Formula; Space group; Theory; θD^el [K]
monoclinic InGa2BAs4; Cm; PET-OMat-S (machine-learned potential); 314.7